(011) Ga2GeO5 surface (space group Pnnm, No. 58), top layer O, then GaO2, from the bulk band edges by HSE06 → surface ionization energy 8.72 eV
(21-34) Y6TeO12 surface (space group R-3, No. 148), top layer Y2O3, then Y2TeO6, from the bulk band edges by HSE06 → surface ionization energy 6.36 eV